quartz-type AsBO₄ (P3₁21, no. 152) / r2SCAN / strongest Raman line: 1018 cm-1 / strongest Raman line percent of area: 25 / strongest Raman line efficiency: 140 ×10⁻⁹ per cm per sr / total Raman efficiency: 550 ×10⁻⁹ per cm per sr / mean electronic permittivity: 3.07